Simulation summary

Task: estimate the r2SCAN result for cubic BeNi2V in No. 225.
Answer: atomic volume 10.6 Å^3/atom

Task: estimate the r2SCAN result for tetragonal Al2TaW in No. 123.
Answer: atomic volume 15.9 Å^3/atom

Task: estimate the r2SCAN result for trigonal CoLaBr in No. 164.
Answer: atomic volume 27.8 Å^3/atom

Task: estimate the PBE result for trigonal AlIn2P2As in No. 156.
Answer: atomic volume 25.4 Å^3/atom